antimony selenoiodide (SbSeI) in Pnma, no. 62 / r2SCAN+rVV10 / lattice vibrational free energy at 50 K: 18 meV/atom / lattice vibrational free energy at 100 K: 9 meV/atom / lattice vibrational free energy at 200 K: -22 meV/atom / lattice vibrational free energy at 298 K: -64 meV/atom / lattice vibrational free energy at 600 K: -240 meV/atom / lattice vibrational free energy at 1000 K: -532 meV/atom
Ta4ZnGeC2 in P-6m2 / r²SCAN / free-carrier plasma frequency: 3.08 eV / Fermi-surface rms average of vF: 3.61 ×10⁵ m/s / bulk resistivity × electron mean free path: 20.9 ×10⁻¹⁶ Ω m² / plasma frequency along the direction where it is lowest: 2.84 eV / largest principal value of ωp: 3.19 eV / product of resistivity and electron mean free path along the most favourable axis: 20.0 ×10⁻¹⁶ Ω m²
V₄AuSiC₂ in P6̄m2, no. 187 / r²SCAN / Re(ε) at 633 nm: -5.9 / imaginary part of the dielectric function at 633 nm: 22
ZnIn₂Te₂Se₂ in C2, no. 5, at 600 K / r2SCAN+rVV10 / intragrain lattice thermal conductivity along a for a grain size of 100 nm: 1.7 W/m·K / single-grain lattice thermal conductivity κl (b axis, 100 nm grain): 1.2 W/m·K / c-axis κph within one 100 nm crystallite: 1.4 W/m·K
KSb(CO₃)₂ in C2/c, no. 15 / r²SCAN / mean K Bader volume: 20.7 Å3 / mean Sb Bader volume: 19.4 Å3 / mean C Bader volume: 3.3 Å3 / mean O Bader volume: 16.3 Å3
pentaniobium trisilicide (Nb₅Si₃) in I4/mcm, no. 140, +3% uniaxial strain along [100] / BEEF-vdW / calculated VBM–CBM gap: 0.0 eV [experimental value: unstrained Nb5Si3 (I4/mcm): band gap 0 eV (metallic, no gap)]
MgHgTe2 in I-42d, wavelength: 355, thickness: 2000, diameter: 80, bias: 5, gap: HSE06, bands: semilocal / AMSET (on r2SCAN's bands) / electron mobility in the photodiode: 239.0 cm²/Vs / mobility μp of holes in the photodiode material: 20.4 cm²/Vs
h-boron nitride, boron-on-nitrogen antisite (BN) / r²SCAN / charge-state transition level (0/-1) referenced to the VBM: 2.74 eV / charge-state transition level (-1/-2) referenced to the VBM: 4.09 eV
La₃MnAlS₇ in P6₃, no. 173, spins ferromagnetic / GGA-PBEsol / E_form: -1.8 eV/atom
Nb2IrAl3, (10-10) film, about 9 Å thick (on the ordered crystal's own axes), with Co for the outermost Al / HISS / total magnetic moment per atom: 0.2 μB per atom
NbO(AsO4) in Pnma / HSE / calculated smallest direct band-gap energy Eg,dir: 3.96 eV
SrGeP₂ in I4̄2d, no. 122 / r²SCAN / pressure derivative of the band gap: -48.4 meV/GPa / calculated band gap volume deformation potential: 2.23 eV / calculated slope of the minimum direct gap vs. ln(V/V0): 6.32 eV / K: 46.1 GPa
MgZn₂O₃ in P3m1, no. 156, temperature: 300 / Boltzmann equation in r2SCAN / mean phonon thermal conductivity at 300 K calculated with the r2SCAN functional: 30.8 W/m·K / r2SCAN BTE phonon thermal conductivity κph in the direction of poorest heat conduction at 300 K: 17.65 W/m·K / κL anisotropy (max/min) at 300 K from the r²SCAN phonon BTE: 2.12 / r2SCAN Boltzmann-equation mean phonon linewidth relative to frequency at 300 K: 0.75 % / r2SCAN BTE coherent share of κ_lat at 300 K: 0.89 %
LiSrYSe₃ in C2/m, no. 12 / r2SCAN+rVV10 / density-of-states mass of conduction electrons: 0.45 m₀ / conduction-band effective DOS at 300 K: 7.6e+18 per cm³ / ΔE to next CB: 0.76 eV / mh*: 0.84 m₀ / hole DOS effective mass: 1.6 m₀ / effective density of states in the valence band at 300 K: 4.9e+19 per cm³
ZrCoZnIn in F4̄3m, no. 216 / r²SCAN / d ln M/d ln V: 2.32 / K: 113 GPa
BaSrFeO₄ in Cmcm, no. 63 / HSE / calculated band gap in one spin channel: 2.37 eV